Computed values

Task: estimate the r2SCAN+rVV10 result for the niobium(100)/1L-MoTe2 junction (remark: the sheet didn't stay whole).
Answer: ideal work of separation (unrelaxed) 1.951 J m-2, interlayer distance 2.527 Å, work function Φ of the contact 3.652 eV and vacuum-level shift ΔE_vac upon sheet adsorption 0.627 eV

Task: estimate the BEEF-vdW result for InSBr (C2/m).
Answer: theoretical minimum direct band gap 1.920 eV

Task: estimate the r2SCAN+rVV10 result for Im-3m Li(110) on Pnma Fe3C(110).
Answer: interface separation energy 2.21 J m-2, shortest interatomic distance across the interface 2.03 Å and Φ(Li) − Φ(Fe3C) -1.23 eV

Task: estimate the r2SCAN result for CaIr2N2Sr (P-4m2, no. 115).
Answer: unscreened plasma energy of the conduction electrons 5.65 eV, lowest unscreened intraband plasma energy over electric-field directions 1.46 eV, lowest plasmon energy 13.31 eV, Q_LSP (−ε′/ε″) at 633 nm 0.64 and solar absorptance of an opaque sample 40 %

Q: What does r2SCAN+rVV10 give for hexagonal Ta2GaC(0001) on a rhombohedral PtTe(0001) substrate?
A: The interface separation energy is 2.36 J m-2, the shortest interatomic distance across the interface is 2.70 Å and the Φ(Ta2GaC) − Φ(PtTe) is 0.42 eV.

Task: estimate the MACE-MPA-0+D3(BJ) (machine-learned potential) result for Ag2Ga2GeO6 (C2/m, no. 12).
Answer: bulk modulus B 111 GPa

Task: estimate the r2SCAN result for Hf2N3Ta (C2/m, no. 12).
Answer: near-Fermi-level density of states (DOS, window half-width ≈ 0.4 eV) 0.312 states/eV per atom

Task: estimate the r2SCAN result for full-Heusler Fe2GeMn.
Answer: Fe 3d PDOS per atom integrated over occupied states 6.9, EF-referenced center of mass of the occupied Fe 3d partial DOS -2.57 eV, Mn 3d PDOS per atom integrated over occupied states 5.8, EF-referenced center of mass of the occupied Mn 3d partial DOS -2.62 eV, Ge 4s PDOS per atom integrated over occupied states 1.4 and EF-referenced center of mass of the occupied Ge 4s partial DOS -10.18 eV

Task: estimate the r2SCAN result for Zr2Cu5Zn5 (Pmmm).
Answer: bulk modulus B 135 GPa

Q: What does PBEsol0 give for Ga4TeSe3 (Cm)?
A: The theoretical band-gap energy is 2.09 eV.

Q: What does r2SCAN + spin-orbit coupling give for hole-type charge carriers in AsNaZn (P4/nmm, no. 129) (remark: The undoped crystal's own electrons and holes change the coefficient by 10 μV/K or more up to 10¹⁸ per cm³ at 900 K, and the second set's often at heavier doping and lower temperature too. Those values hang on the gap, and on giving electrons and holes the same relaxation time. r2SCAN usually makes a gap too narrow)?
A: The peak thermoelectric power factor per relaxation time at 300 K for a thermopower magnitude of 100 μV/K or more is 18 ×10¹⁰ W/(m K² s).

Q: What does HSE06 give for H2LaO2Y (P-4m2, no. 115) (1:1 superlattice)?
A: The theoretical band-gap energy is 4.31 eV.

Q: What does r2SCAN give for InTa4 (R-3m, no. 166) (slab: large)?
A: The E_ads(H) from r2SCAN is -0.92 eV.

Q: What does r2SCAN give for Se3Ta2 (P21/m, no. 11) ((100) biaxial strain, ε = -1.2%)?
A: The softest optical mode frequency at q = 0 (negative if unstable) is 73.58 cm⁻¹.

Task: estimate the r2SCAN result for an ultrathin sheet of Bi2Sb2Se3Te3.
Answer: ionisation energy 5.56 eV

Task: estimate the HSE06 result for CuNi2Sn (I4/mmm, no. 139) (under biaxial strain of +2% in the (001) plane, other dimensions fixed) (remark: doubtful: it relaxed to a cell whose proportions differ from the given one's by over 8%; without LO-TO splitting).
Answer: highest-frequency Γ mode without LO–TO splitting 214 cm⁻¹

Q: What does r2SCAN give for F4LuNa (Pnma, no. 62)?
A: The bulk modulus B is 83 GPa.

Task: estimate the r2SCAN result for BaSrAgIn (Amm2).
Answer: CIELAB lightness L* 76, a* value 3, b* coordinate in CIELAB colour space 8 and C* 9

Task: estimate the r2SCAN result for Au2RhZn6 (C2/m, no. 12).
Answer: reflectivity (450 nm) 60 %, reflectivity (550 nm) 57 %, reflectivity (633 nm) 57 % and reflectivity (650 nm) 58 %

Task: estimate the r2SCAN+rVV10 result for tetragonal pentaniobium trisilicide (110) on a hexagonal NbAu2(10-10) substrate.
Answer: interface separation energy 4.40 J m-2, shortest interatomic distance across the interface 2.45 Å and Φ(Nb5Si3) − Φ(NbAu2) 0.02 eV

Task: estimate the r2SCAN result for IrNi6V (Amm2, no. 38).
Answer: V 3d PDOS per atom integrated over occupied states 3.9, EF-referenced center of mass of the occupied V 3d partial DOS -2.71 eV, Ni 3d PDOS per atom integrated over occupied states 8.8, EF-referenced center of mass of the occupied Ni 3d partial DOS -2.25 eV, Ir 5d PDOS per atom integrated over occupied states 8.0 and EF-referenced center of mass of the occupied Ir 5d partial DOS -3.79 eV

Q: What does r2SCAN give for MgTe (F-43m, no. 216)?
A: The hole polaron coupling constant α is 1.2 and the electron Fröhlich coupling constant is 0.52.

Task: estimate the r2SCAN+U result for NiO10Te2V2 (P-1, no. 2) (remark: without LO-TO splitting).
Answer: highest-frequency Γ mode without LO–TO splitting 901 cm⁻¹

Q: What does r2SCAN give for Fe3Pt (R-3m, no. 166)?
A: The imaginary part of the interband dielectric function at 0.5 eV is 52, the imaginary part of the interband dielectric function at 0.75 eV is 38, the imaginary part of the interband dielectric function at 1 eV is 29, the imaginary part of the interband dielectric function at 1.25 eV is 23, the imaginary part of the interband dielectric function at 1.5 eV is 19 and the imaginary part of the interband dielectric function at 2 eV is 19.